Computed values

* Cd4As3P5 (P2): r2SCANh (remark: doubtful: it includes the strain energy of another functional's geometry) ΔH$_{mix}$ relative to CdAs$_{2}$ (I4122) and CdP$_{2}$ (I4122) 17.80 meV/atom